First-principles data

| crystal | symmetry | system | functional | configurational energy (C2/c ordering taken as zero) [meV per atom] |
|---|---|---|---|---|
| NaSbTe<sub>2</sub> | Amm2 | P1 order with 50% unlike pairs | DFT (PBEsol) | -10.95 |